According to r²SCAN+rVV10, trigonal PbSi2O6 [P-31m] has a cell volume of 86.76 Å³ and a number of atoms in the cell of 9.
At the PET-MAD-S 1.6 (machine-learned potential) level, orthorhombic intermetallic ScZr4Cd [Cmmm] shows a cell volume of 273.9 Å³ and a number of formula units Z of 2.
According to DFT (PBE), rhombohedral calcium europium oxide (CaEuO2) [R-3m] has a cell volume (hexagonal axes, 12 atoms) of 182.8 Å³.
According to DFT (r2SCAN), tetragonal rubidium strontium osmium oxide (Rb2SrOs2O7) [I4/mmm] has a cell volume (Z = 2) of 341.8 Å³.
At the GFN1-xTB (tight binding) level, hexagonal B6P5N [P-62m] shows a cell volume (12 atoms) of 185.6 Å³.
At the r²SCAN+rVV10 level, tetragonal mercury platinum iodide (HgPt2I6) [I4/mcm] shows a cell volume of 1463 Å³, a number of atoms in the cell of 36 and a volume per atom of 40.63 Å³.
According to DFT (PBEsol), orthorhombic hafnium palladium oxide (Hf2PdO) [Cmcm] has a cell volume of 235.3 Å³, a number of atoms in the cell of 16 and a volume per atom of 14.70 Å³.
According to PET-MAD-S 1.6 (machine-learned potential), monoclinic Pb3SiCl2 [C2/m] has a cell volume of 362.2 Å³, a number of formula units Z of 2 and a volume per atom of 30.18 Å³.
According to DFT (PBEsol), monoclinic potassium silver oxide (KAgO2) [C2/c] has a cell volume of 312.8 Å³ and a number of formula units Z of 4.
According to MACE-MPA-0 (machine-learned potential), rhombohedral zinc chromium aluminum selenide (Zn2Cr3AlSe8) [R-3m] has a cell volume (hexagonal axes) of 896.5 Å³ and a number of atoms in the cell of 42.
At the DFT (PBEsol) level, orthorhombic intermetallic Mn2Fe2Ni3 [Imm2] (remark: doubtful) shows a cell volume of 144.6 Å³ and a number of atoms in the cell of 14.
At the DFT (r2SCAN) level, Li6AgPdGa4Al6 [P-62m] shows a cell volume (18 atoms) of 282.0 Å³.
According to DFT (r2SCAN), ZrGe2O6 [Cm] has a cell volume of 196.4 Å³ and a number of atoms in the cell of 18.
At the SevenNet-l3i5 (machine-learned potential) level, monoclinic GeSn3Si2N8 [C2] shows a cell volume of 359.8 Å³ and a number of formula units Z of 2.
At the r²SCAN+SOC level, trigonal intermetallic BaMgAu2In2 [P-3m1] shows a cell volume (6 atoms) of 154.7 Å³.
According to r²SCAN+SOC, Ta2WMoC4 [Amm2] has a cell volume (16 atoms) of 174.6 Å³.
At the DFT-LDA level, hexagonal intermetallic Hf6CrSn2 [P-62m] shows a cell volume (Z = 1) of 177.9 Å³.
According to DFT (r2SCAN), Cu4GeO4 [C2/m] has a cell volume (Z = 16) of 1607 Å³.
According to PET-OMat-S (machine-learned potential), tetragonal intermetallic Ti3Ni2Al [P4/mmm] has a cell volume (6 atoms) of 86.88 Å³ and a volume per atom of 14.48 Å³.
According to DFT (PBEsol), tetragonal intermetallic RuFe2Ni3 [P4/mmm] has a cell volume (6 atoms) of 67.43 Å³.
At the HSEsol level, IrMo4Al5 [P4/mmm] shows a cell volume of 146.0 Å³ and a number of formula units Z of 1.
According to PET-OMAD-S (machine-learned potential), trigonal magnesium cadmium zinc selenide (MgCdZnSe3) [P3m1] has a cell volume of 153.1 Å³ and a number of atoms in the cell of 6.
According to DFT (PBEsol), A15 PtCr3 [Pm-3n] has a cell volume (Z = 2) of 98.39 Å³.
At the DFT (r2SCAN) level, tetragonal strontium rhodium iridium antimonide (Sr2Rh3IrSb4) [P-4m2] shows a cell volume of 220.8 Å³, a number of formula units Z of 1 and a volume per atom of 22.08 Å³.
At the DFT (r2SCAN) level, CaPb2TeO6 [R-3] shows a cell volume (hexagonal axes, Z = 3) of 431.1 Å³.
According to DFT (r2SCAN), Eu2MgIn [Fm-3m] has a cell volume (Z = 4) of 496.6 Å³.
According to DFT (r2SCAN), CuAgGaBO4 [I-4] has a cell volume of 166.4 Å³ and a number of atoms in the cell of 16.
According to DFT (r2SCAN), cubic Zn3Sb2 (trizinc diantimonide) [Pn-3m] has a cell volume of 247.7 Å³ and a number of formula units Z of 2.
According to DFT-LDA, trigonal lanthanum zirconium niobium oxide (LaZrNbO6) [P312] has a cell volume (Z = 1) of 124.5 Å³ and a volume per atom of 13.84 Å³.
At the rSCAN level, tetragonal intermetallic Mg2TiCd [P4/mmm] (remark: not the ground state) shows a cell volume (Z = 1) of 80.15 Å³ and a volume per atom of 20.04 Å³.
According to r²SCAN+D4, Ge2I3Cl [P3m1] has a cell volume (6 atoms) of 201.5 Å³.
At the DFT (PBEsol) level, rhombohedral GaBAs2 [R3m] shows a cell volume (hexagonal axes, Z = 3) of 216.0 Å³ and a volume per atom of 18.00 Å³.